GeNi2Zn2 (P-3m1)
functional: DFT-HSE06
unit cell volume (Z = 1): 68.17 Å³

AgCo4Cu2Ir (P3m1)
functional: DFT-r2SCAN
unit cell volume (Z = 1): 106.0 Å³

Zn2SnGeN4 (Pc)
functional: DFT-r2SCAN
unit cell volume: 198.7 Å³
number of formula units Z: 2

zinc-blende AlP (F-43m)
functional: PET-MAD-S 1.6 (machine-learned potential)
unit cell volume (8 atoms): 164.2 Å³

K2MgCrF6 (I4/mmm)
functional: DFT-PBE
unit cell volume (Z = 2): 288.8 Å³

C4HfSi2W (P3m1)
functional: DFT-PBEsol
unit cell volume (Z = 1): 97.10 Å³
volume per atom: 12.14 Å³

orthorhombic tridymite (silica) (C2221)
functional: DFT-PBEsol
unit cell volume (Z = 8): 365.9 Å³

cuprous chromite (CuCrO2) (R-3m)
functional: r2SCAN+rVV10
unit cell volume (hexagonal axes): 128.4 Å³
number of formula units Z: 3

F4Fr2H2KSb (I4/mmm)
functional: DFT-PBEsol
unit cell volume (Z = 2): 428.0 Å³
volume per atom: 21.40 Å³

Mg3NiO4 (I4/mmm)
functional: r2SCAN+U+rVV10
unit cell volume: 293.1 Å³
number of atoms in the cell: 32

Ca2MgZn (P4/mmm)
functional: DFT-r2SCAN
unit cell volume: 110.8 Å³
number of atoms in the cell: 4

AsBa2CaN (P4/mmm)
functional: PET-OMat-S (machine-learned potential)
unit cell volume: 146.9 Å³
number of formula units Z: 1

molybdenum(VI) oxide (MoO3) (Cc)
functional: DFT-PBEsol
unit cell volume (16 atoms): 222.2 Å³
volume per atom: 13.89 Å³

pyrochlore Bi2Sn2O7 (Fd-3m)
functional: r2SCANh
unit cell volume: 1188 Å³
number of atoms in the cell: 88

SZO (SrZrO3) (R3c)
functional: MS-B86bl
unit cell volume (hexagonal axes, Z = 6): 428.0 Å³

PdAl2O4H (P63/mmc)
functional: DFT-r2SCAN
unit cell volume (Z = 2): 143.8 Å³

Al5Cu4Rh (C2/m)
functional: HISS
unit cell volume (20 atoms): 279.9 Å³
volume per atom: 14.00 Å³

wurtzite silicon carbide
functional: DFT-PBE
unit cell volume (4 atoms): 42.00 Å³
volume per atom: 10.50 Å³

AgBaCu2In (I4mm)
functional: DFT-PBEsol
unit cell volume (Z = 2): 222.9 Å³
volume per atom: 22.29 Å³

B2NiSc2 (Cmmm)
functional: DFT-r2SCAN
unit cell volume (10 atoms): 123.2 Å³

FeSi (Pm-3m)
functional: DFT (LDA)
unit cell volume (Z = 1): 20.02 Å³

Al2Ga2N5Sc (C2)
functional: DFT-PBEsol
remark: doubtful: it relaxed to a cell whose proportions differ from the given one's by over 8%
unit cell volume: 461.9 Å³
number of atoms in the cell: 40

Y2Si2O7 (P21/m)
functional: DFT-r2SCAN
unit cell volume: 282.7 Å³
number of atoms in the cell: 22

FeMoTi2 (P2/m)
functional: MACE-MPA-0 (machine-learned potential)
unit cell volume: 59.06 Å³
number of formula units Z: 1